Computed values

Gd2Ru3Rh2B4 [Pbam] by PBE+U (remark: another spin order may be lower) => net magnetic moment 14.01 μB/formula unit